Calculated properties

According to r2SCAN, Ca3B2N4 (Cmce) has a calculated band gap of 3.0 eV.